Simulation summary

YCrOSe2 in C2/m by r²SCAN => cell volume V 352.2 Å³, number of formula units Z 4
SrAu2Se2 in I41/amd, tetragonal by r²SCAN => volume of the unit cell (20 atoms) 539.2 Å³
Bi2ScAlO6 in P4/mmm, tetragonal by CHGNet 0.3.0 (machine-learned potential) => unit cell volume 122.0 Å³, number of formula units Z 1, volume per atom 12.20 Å³
SrRh3Zn2 in P6/mmm, hexagonal by r²SCAN => volume of the unit cell 104.3 Å³, number of formula units Z 1